Calculated properties

formula, space group, method, result
Ti4Sn(PO4)6, R-3, r²SCAN, field gradient Vzz (Sn) -9.60 ×10²¹ V/m²; field gradient's asymmetry (Sn) 0.00; field gradient Vzz (P) 1.01 ×10²¹ V/m²; field gradient's asymmetry (P) 0.56
ZrTiMn4, C2/m, r²SCAN, field gradient Vzz (Zr) -2.53 ×10²¹ V/m²; field gradient's asymmetry (Zr) 0.36; quadrupole coupling size (Zr) 10.7 MHz; highest NQR line (Zr) 3.15 MHz; field gradient Vzz (Ti) -1.18 ×10²¹ V/m²; field gradient's asymmetry (Ti) 0.71
C26H22N2O10S2, P-1, r²SCAN+rVV10, field gradient Vzz (N) 2.15 ×10²¹ V/m²; field gradient's asymmetry (N) 0.12; quadrupole coupling size (N) 1.06 MHz; highest NQR line (N) 0.827 MHz; field gradient Vzz (S) 1.13 ×10²¹ V/m²; field gradient's asymmetry (S) 0.88
La3YSc3Se8, R-3m, r²SCAN+rVV10, field gradient Vzz (Sc) -0.42 ×10²¹ V/m²; field gradient's asymmetry (Sc) 0.46; quadrupole coupling size (Sc) 2.25 MHz; highest NQR line (Sc) 0.472 MHz
MgTi5, Cm, r²SCAN, field gradient Vzz (Mg) 1.45 ×10²¹ V/m²; field gradient's asymmetry (Mg) 0.49; quadrupole coupling size (Mg) 6.96 MHz; highest NQR line (Mg) 2.00 MHz
NaAg2InF8, I422, r²SCAN, field gradient Vzz (Na) 0.63 ×10²¹ V/m²; field gradient's asymmetry (Na) 0.00; quadrupole coupling size (Na) 1.58 MHz; highest NQR line (Na) 0.789 MHz; field gradient Vzz (Ag) -13.3 ×10²¹ V/m²; field gradient's asymmetry (Ag) 0.01
Mg3Ta2O8, C2/c, r²SCAN, field gradient Vzz (Ta) -11.0 ×10²¹ V/m²; field gradient's asymmetry (Ta) 0.33; quadrupole coupling size (Ta) 844 MHz; highest NQR line (Ta) 179 MHz
CoRh2Se2, Ibam, r²SCAN, field gradient Vzz (Se) -3.48 ×10²¹ V/m²; field gradient's asymmetry (Se) 0.88